First-principles data

Mo2Rh9Pd [P4/mmm] | r²SCAN | absorption cross section per unit volume of a small sphere in water from 400 to 700 nm: 6.3 μm²/μm³ | absorption cross section per unit volume of a small sphere in water from 700 to 1350 nm: 1.8 μm²/μm³
Mg14ZrSn [No. 187] | r²SCAN | absorption cross section per unit volume of a small sphere in water from 400 to 700 nm: 10 μm²/μm³ | absorption cross section per unit volume of a small sphere in water from 700 to 1350 nm: 2.5 μm²/μm³